DFT results

Task: estimate the an optimally tuned hybrid (PBE-based, with a spin-orbit correction) result for rhombohedral Cd2Ga2O5 (space group R3m).
Answer: computed excess of the least direct gap over the band gap, by the optimally tuned hybrid 0.00 eV

Q: What does an optimally tuned hybrid (PBE-based, with a spin-orbit correction) give for LiTaO2 (space group P63/mmc)?
A: The computed excess of the least direct gap over the band gap, by the optimally tuned hybrid is 0.00 eV.

Q: What does an optimally tuned hybrid (PBE-based, with a spin-orbit correction) give for BaAg2GeS4 (space group I-42m)?
A: The computed excess of the least direct gap over the band gap, by the optimally tuned hybrid is 0.44 eV.